Simulation summary

Within r2SCAN, Mg₆ZnGa [#38] is found to have a NN Mg–Mg separation of 2.99 Å, a shortest Mg–Zn bond length of 3.00 Å and a shortest Mg–Ga bond length of 3.01 Å.